Simulation summary

* NbCrMn4 [F-43m]: r²SCAN interband ε2 at 3 eV 20, interband ε2 at 5 eV 9.8
* tetragonal Be2SnGeAs4 [I-4, tetragonal], Bi_Sn center: the study of a defect (r2SCAN, against HSE06's band edges) defect formation energy (DFE) with EF at the center of the band gap, under defect-favoring growth conditions 1.20 eV, formation energy of the defect on its preferred site (Fermi level at midgap, most favourable chemical potentials) 1.20 eV
* monoclinic Ba2TiO4 [P2_1/c, monoclinic], Cl_O center, site 4e, (x, y, z) = (0.14, 0.68, 0.64), μ limit with the lowest defect E_form: r2SCAN with HSE06 band edges (remark: further charges may be stable) defect formation energy ΔHD,q (q = 0, EF = EV) 2.42 eV, defect formation energy ΔHD,q (q = -1, EF = EV) 7.37 eV
* 4H-SiC [P63mc], -1.5% biaxial strain in the (11-20) plane: GFN1-xTB (tight binding) E(ε) − E(0) 7.358 meV per atom, average in-plane normal stress (+ tensile, − compressive) -7.060 GPa
* orthorhombic CuMnSn2Te5 [Cmc2_1, orthorhombic]: r2SCAN+rVV10 copper 3d occupation number per atom 9.7, copper 3d band centre (filled states only, Fermi level at zero) -2.75 eV, manganese 3d occupation number per atom 5.5, manganese 3d band centre (filled states only, Fermi level at zero) -3.33 eV, tin 5s occupation number per atom 1.8, tin 5s band centre (filled states only, Fermi level at zero) -6.25 eV
* cubic Zn4P6N12S [I-43m, cubic], S_i center, in equilibrium with the host's decomposition products: r2SCAN with HSE06 band edges defect formation energy ΔHD,q (q = +2, EF = EV) 1.33 eV, defect formation energy ΔHD,q (q = +1, EF = EV) 1.69 eV, defect formation energy ΔHD,q (q = 0, EF = EV) 3.10 eV, defect formation energy ΔHD,q (q = -1, EF = EV) 7.17 eV, defect formation energy ΔHD,q (q = -2, EF = EV) 12.10 eV
* rhombohedral Ba7Pt(BO3)6 [R-3, rhombohedral], 600 K: r²SCAN cubic anharmonic force as a percentage of the harmonic force at classical thermal displacements 20, % of heat-carrying phonon scattering from 4ph processes 19, Wigner coherence term as a percentage of total κL 43
* orthorhombic CrMoB2 [Amm2, orthorhombic]: mBEEF DOS within ~0.2 eV of EF 0.497 states/eV per atom, mean magnitude of the group velocity on the Fermi surface 4.533 10⁵ m/s
* tetragonal Pd2PtAgAu4 [P4/mmm, tetragonal]: r²SCAN palladium 4d occupation number per atom 9.4, palladium 4d band centre (filled states only, Fermi level at zero) -2.11 eV, platinum 5d occupation number per atom 9.2, platinum 5d band centre (filled states only, Fermi level at zero) -2.31 eV, silver 4d occupation number per atom 9.9, silver 4d band centre (filled states only, Fermi level at zero) -4.30 eV
* tetragonal Zr2CoRu [P4/mmm, tetragonal], 99Ru Mössbauer spectrum: r²SCAN δIS (Ru, rel. to Ru metal) 0.13 mm/s, Mössbauer quadrupole coupling of ruthenium -0.03 mm/s, electric field gradient Vzz at Ru -0.38 ×10²¹ V/m², ηQ(Ru) 0.00
* hexagonal CaPdCu4 [P-6m2, hexagonal]: r²SCAN B0 110 GPa
* rhombohedral K2NaInI6 [R3, rhombohedral]: r2SCAN+rVV10 unsigned quadrupole coupling constant (QCC) of In 6.32 MHz, max. NQR freq. (In) 1.05 MHz